Calculated properties

PdV2Ta6 in Immm by HSE -> volume of the unit cell (18 atoms) 299.4 Å³
Bi4SrSi3O13 in P63 by r²SCAN -> unit cell volume (Z = 2) 585.5 Å³, volume per atom 13.94 Å³
Cd2ZnSSe2 in Cmc21 by r²SCAN -> unit cell volume 609.9 Å³, number of formula units Z 4
Ga2LaP3 in Imm2 by r2SCAN+rVV10 -> volume of the unit cell 3554 Å³, number of formula units Z 26
HfTe2 in C2/m by r2SCAN+D3(BJ) -> unit cell volume (6 atoms) 185.0 Å³, volume per atom 30.84 Å³
AuSr3PO2 in Pmm2 by r²SCAN -> unit cell volume (21 atoms) 438.9 Å³
WTaCN in Pmn21 by LDA -> cell volume V 82.53 Å³, number of atoms in the cell 8, volume per atom 10.32 Å³
Rh3ScB2 in P-62m by r²SCAN -> cell volume (Z = 1) 75.24 Å³
Pd4Ge4Se3S in P1 by r²SCAN -> volume of the unit cell 220.6 Å³, number of atoms in the cell 12
rock-salt BaS in Fm-3m by r²SCAN -> unit-cell volume (8 atoms) 265.4 Å³
Cu2ScBaP2 in P-3m1 by r²SCAN -> conventional cell volume 113.7 Å³, number of formula units Z 1
NiMnSc6 in Imm2 by r²SCAN -> conventional cell volume 2997 Å³, number of formula units Z 18
GaAl4N5 in I-4 by r²SCAN -> unit cell volume 212.1 Å³, number of formula units Z 2, volume per atom 10.61 Å³
Bi2CuAu2Co in C2/m by GGA-PBEsol -> unit cell volume 230.3 Å³, number of formula units Z 2, volume per atom 19.19 Å³
GaTi3C in Pm-3m by LDA -> volume of the conventional unit cell 68.12 Å³, number of atoms in the cell 5
SnInPd4 in C2/m by r²SCAN -> unit cell volume 199.3 Å³, number of atoms in the cell 12
laitakarite (Bi4Se3) in R-3m by r2SCAN+D3(BJ)-ATM -> cell volume (hexagonal axes, Z = 3) 647.5 Å³
AlB3As4 in Imm2 by PBE+D3(BJ) -> volume of the conventional unit cell (Z = 2) 303.6 Å³
Ga5N2As2Sb in R3m by GGA-PBEsol -> unit cell volume (hexagonal axes, Z = 3) 564.6 Å³, volume per atom 18.82 Å³
Al2Pt2Rh in P-3m1 by r2SCAN+SOC -> unit cell volume (Z = 1) 75.00 Å³
orthorhombic LaInO3 in Pnma by GGA-PBE -> conventional cell volume (Z = 4) 289.5 Å³, volume per atom 14.47 Å³
Rh2Si in Pnma by r2SCAN+rVV10 -> cell volume 156.2 Å³, number of formula units Z 4
Sc2Se3 in R-3c by optB86b-vdW -> unit cell volume (hexagonal axes, Z = 6) 721.2 Å³
Au2Bi3 in P63/mmc by r2SCAN+rVV10 -> unit cell volume (10 atoms) 269.9 Å³
Sc2CuAl3 in R-3m by r²SCAN -> unit cell volume (hexagonal axes, Z = 3) 306.7 Å³
PdRbCsCl6 in F-43m by MACE-MPA-0 (machine-learned potential) -> conventional cell volume 1148 Å³, number of atoms in the cell 36
Ta2RuSi2 in P4/mbm by PET-OMat-S (machine-learned potential) -> unit cell volume (10 atoms) 152.0 Å³, volume per atom 15.20 Å³
perovskite GaYO3 in Pnma by r²SCAN -> unit-cell volume (20 atoms) 220.5 Å³
Ir3Cr in Pm-3m by vdW-DF -> unit cell volume (4 atoms) 57.63 Å³, volume per atom 14.41 Å³
Co3KSe6 in Cm by r²SCAN -> volume of the conventional unit cell 488.6 Å³, number of formula units Z 2
CoSrBaN2 in C2/m by r²SCAN -> conventional cell volume (20 atoms) 394.6 Å³
Ti2CaSrN4 in P4mm by r²SCAN -> volume of the conventional unit cell 112.3 Å³, number of formula units Z 1